Computed values

crystal	space group	method	result
Ra2CePtO6	Fm-3m	r2SCAN+U	unit cell volume 618.0 Å³; number of formula units Z 4
KSbSe2	#2	SCAN	unit cell volume 497.1 Å³; number of atoms in the cell 16
InS	#160	optB88-vdW	cell volume V (hexagonal axes, 12 atoms) 325.6 Å³
Zn3SnO4	#156	SevenNet-l3i5 (machine-learned potential)	volume of the conventional unit cell (Z = 2) 225.7 Å³; volume per atom 14.10 Å³
GdMnO3	Pnma	revPBE	conventional cell volume (20 atoms) 243.2 Å³
Ni2MnLu2	#71	N12	volume of the conventional unit cell (Z = 2) 169.1 Å³; volume per atom 16.91 Å³
GeSc2Se2Te2	#119	PET-OMat-S (machine-learned potential)	cell volume V (14 atoms) 376.6 Å³
CuCo2FeO5	Cm	r2SCAN+U	conventional cell volume (18 atoms) 183.6 Å³
RuCu3Al8	C222	MACE-MPA-0 (machine-learned potential)	cell volume V (Z = 2) 363.2 Å³
MnP-type PtGe	Pnma	MACE-MPA-0 (a learned potential that was trained on PBE), at its own relaxed structure and not DFT's	unit cell volume 134.2 Å³; number of formula units Z 4; volume per atom 16.77 Å³
Zn2NH2P	#8	r²SCAN	volume of the conventional unit cell (12 atoms) 159.4 Å³
Fe5Al4	I4/mmm	r²SCAN	conventional cell volume 232.7 Å³; number of formula units Z 2; volume per atom 12.93 Å³
BiSeAt	#156	r2SCAN+rVV10	unit cell volume 106.5 Å³; number of atoms in the cell 3
FeLaCN	#129	PET-OMat-S (machine-learned potential)	unit cell volume (Z = 2) 97.86 Å³
InWN2	P-6m2	PBEsol	unit-cell volume 51.08 Å³; number of atoms in the cell 4
FeBaNaH7	#31	r²SCAN	cell volume (20 atoms) 227.6 Å³; volume per atom 11.38 Å³
InAlMg5	#12	PBE	cell volume V (Z = 4) 627.9 Å³
Sn3P4	#166	r2SCAN+rVV10	cell volume V (hexagonal axes) 502.1 Å³; number of atoms in the cell 21
SnLi2Te3	#9	r²SCAN	unit cell volume (Z = 4) 786.1 Å³
KOCN	#160	r²SCAN	unit-cell volume (hexagonal axes) 237.5 Å³; number of atoms in the cell 12; volume per atom 19.79 Å³
PdTe	#186	PBEsol	cell volume (Z = 2) 101.5 Å³
MoTiN2	#187	r²SCAN	cell volume V 45.39 Å³; number of formula units Z 1; volume per atom 11.35 Å³
Mo2S2SeTe	#156	r2SCAN+rVV10	unit cell volume 122.2 Å³; number of atoms in the cell 6; volume per atom 20.37 Å³
Bi3Ca8AsO2	#38	r²SCAN	unit cell volume 721.8 Å³; number of atoms in the cell 28
KHf2PbO6	C2/c	MACE-MPA-0 (machine-learned potential)	volume of the conventional unit cell 722.8 Å³; number of formula units Z 4
Ca2CdPBi	#36	GAM	unit cell volume 573.2 Å³; number of formula units Z 4
Rh6CrMo3	#11	r²SCAN	cell volume V (20 atoms) 281.8 Å³
orthorhombic Sb2Se3	-	revPBE+D3	cell volume (20 atoms) 508.6 Å³; volume per atom 25.43 Å³
AlY3N	#221	PBEsol	conventional cell volume (Z = 1) 105.2 Å³
CaVSiO5	C2/c	r2SCAN+U	cell volume V 359.0 Å³; number of atoms in the cell 32
PbB2HfS6	R-3	r²SCAN	unit cell volume (hexagonal axes) 658.9 Å³; number of formula units Z 3
Sc2Mg4N	#139	TM	unit-cell volume (Z = 2) 287.5 Å³; volume per atom 20.54 Å³